First-principles data

r²SCAN+rVV10 predicts that tetragonal Bi3TeY4 (space group I4/mmm) has an absorption of a small sphere in water (400 to 700 nm) of 11 μm²/μm³ and an absorption of a small sphere in water (700 to 1350 nm) of 5.2 μm²/μm³.
r²SCAN gives tetragonal HfLa4N5 (space group I4) an absorption of a small sphere in water (400 to 700 nm) of 6.8 μm²/μm³ and an absorption of a small sphere in water (700 to 1350 nm) of 12 μm²/μm³.
r²SCAN gives tetragonal CInLaY2 (space group P4/mmm) an absorption of a small sphere in water (400 to 700 nm) of 16 μm²/μm³ and an absorption of a small sphere in water (700 to 1350 nm) of 4.3 μm²/μm³.
r²SCAN gives YbAmO4 (space group R-3m) an absorption of a small sphere in water (400 to 700 nm) of 13 μm²/μm³ and an absorption of a small sphere in water (700 to 1350 nm) of 10 μm²/μm³.